Calculated properties

formula & symmetry & system & method & result & measured \\
\hline
θ-TaN & P-6m2 & no spin & DFT (r2SCAN) & density 15.03 g/cm³; cohesive energy 7.71 eV/atom; states at Fermi level 0.03 per eV per atom & TaN (hexagonal, P-62m): density = 14.36 g/cm³ (theoretical density), cohesive energy = 7.8 eV per atom (atomization enthalpy at 298 K, thermochemical cycle) \\
VRuSr2O6 & Fm-3m, #225 & - & DFT (r2SCAN) & density 6.03 g/cm³; energy above competing phases 63 meV/atom; cohesive energy 5.73 eV/atom; states at Fermi level 0.22 per eV per atom & - \\
GaReGe & I4mm, #107 & - & DFT (r2SCAN) & density 12.62 g/cm³; cohesive energy 4.79 eV/atom & - \\
CrLaC2 & Amm2, #38 & - & DFT (r2SCAN) & density 6.03 g/cm³ & - \\
AuNaSb & P63/mmc, #194 & - & DFT (r2SCAN) & density 7.35 g/cm³ & - \\
TiH & Cccm, #66 & - & DFT (r2SCAN) & density 4.13 g/cm³; energy above competing phases 43 meV/atom; cohesive energy 3.89 eV/atom; states at Fermi level 0.68 per eV per atom & - \\
Ra2ZnWO6 & P63mc & - & DFT (r2SCAN) & density 9.05 g/cm³; energy above competing phases 15 meV/atom; cohesive energy 5.54 eV/atom & - \\
PdCs2F6 & P-3m1, #164 & - & r²SCAN+rVV10 & density 5.05 g/cm³; energy above competing phases -102 meV/atom; cohesive energy 3.66 eV/atom & - \\
EuCdSi & P-6m2 & - & DFT (r2SCAN) & density 6.41 g/cm³; cohesive energy 3.06 eV/atom; states at Fermi level 0.71 per eV per atom & - \\
YbSiF6 & R-3m, #166 & - & DFT (r2SCAN) & density 5.97 g/cm³; energy above competing phases -15 meV/atom; cohesive energy 5.16 eV/atom & - \\
Mo4K3O12 & P4/mmm, #123 & - & DFT (r2SCAN) & density 4.90 g/cm³; energy above competing phases 27 meV/atom; cohesive energy 5.31 eV/atom; states at Fermi level 0.20 per eV per atom & - \\
Pb3Cs2S4 & Ibam, #72 & - & r²SCAN+rVV10 & density 5.34 g/cm³; cohesive energy 3.41 eV/atom & - \\
VAs & P63/mmc, #194 & - & DFT (r2SCAN) & density 6.39 g/cm³; energy above competing phases -101 meV/atom; cohesive energy 4.43 eV/atom; states at Fermi level 0.29 per eV per atom & VAs (Pnma): density = 6.28 g/cm³ \\
RhSr2LiH6 & Fm-3m, #225 & - & DFT-PBEsol & density 4.39 g/cm³; states at Fermi level 0.30 per eV per atom & - \\
Be2Th3Ge2C & R-3m, #166 & - & DFT (r2SCAN) & density 9.27 g/cm³; cohesive energy 5.74 eV/atom; states at Fermi level 0.17 per eV per atom & - \\
Cu2SnS4 & R-3m & - & DFT-PBE & density 4.45 g/cm³; energy above competing phases 27 meV/atom; cohesive energy 3.50 eV/atom; states at Fermi level 0.28 per eV per atom & - \\
Cs2LaNpO6 & Fm-3m & - & DFT (r2SCAN) & density 6.80 g/cm³; energy above competing phases 37 meV/atom; cohesive energy 5.47 eV/atom & - \\
KCl3 & Pnnm & - & r²SCAN+rVV10 & density 2.15 g/cm³; energy above competing phases 19 meV/atom; cohesive energy 2.48 eV/atom & - \\
CoS & P4/nmm & - & r²SCAN+rVV10 & density 4.82 g/cm³; cohesive energy 4.39 eV/atom; states at Fermi level 0.534 per eV per atom & CoS (P63/mmc): density = 5.95 g/cm³, cohesive energy = 4.1 eV per atom \\
Re3Nb4Ge & Im-3m, #229 & - & DFT (r2SCAN) & density 12.79 g/cm³; cohesive energy 6.68 eV/atom; states at Fermi level 0.829 per eV per atom & - \\
Tc2MnNiO6 & R3, #146 & - & r²SCAN+U & density 6.17 g/cm³; energy above competing phases 13 meV/atom & - \\
P2BrCl7 & Cm & - & r²SCAN+D4 & density 2.13 g/cm³; energy above competing phases 49 meV/atom & - \\
SbPO4 & P21/m, #11 & - & r²SCAN+rVV10 & density 4.46 g/cm³; energy above competing phases -73 meV/atom; cohesive energy 5.02 eV/atom & density = 4.45 g/cm³ (X-ray density) \\
CsNO2 & P3121, #152 & - & r²SCAN+rVV10 & density 3.83 g/cm³; energy above competing phases 14 meV/atom; cohesive energy 3.86 eV/atom & CsNO2 (cubic, Pm-3m): density = 3.5 g/cm³ \\
CH3SBr & P21, #4 & - & r²SCAN+D4 & density 2.31 g/cm³; energy above competing phases 91 meV/atom & - \\
Y7ScO12 & Pa-3 & - & DFT (r2SCAN) & density 4.91 g/cm³; energy above competing phases 17 meV/atom; cohesive energy 7.20 eV/atom & - \\
Pt2RbSb2 & I4/mmm, #139 & - & r²SCAN+rVV10 & density 8.87 g/cm³; energy above competing phases 75 meV/atom; cohesive energy 4.18 eV/atom; states at Fermi level 0.46 per eV per atom & - \\
Fe2ClF5 & I41md & - & r²SCAN+U & density 2.68 g/cm³; energy above competing phases 42 meV/atom & - \\
ZrSb & Fm-3m, #225 & - & DFT-PBEsol & density 7.328 g/cm³; mean distance to the nearest neighbour 2.890 Å; lattice constant a 5.779 Å; mean distance from the Sb site to its 6 nearest neighbours 2.890 Å & - \\
ZrGeTe3Se & Pnma, #62 & - & r²SCAN+rVV10 & density 5.68 g/cm³; cohesive energy 4.04 eV/atom & - \\
TaAlCN & P3m1, #156 & - & DFT (r2SCAN) & density 7.770 g/cm³; mean distance to the nearest neighbour 1.990 Å; lattice constant a 3.233 Å; lattice constant c 5.522 Å; mean distance from the Ta site to its 4 nearest neighbours 2.058 Å & - \\
NbCsI3 & P63/mmc, #194 & - & DFT-PBE & density 4.91 g/cm³; energy above competing phases 138 meV/atom; cohesive energy 3.12 eV/atom & - \\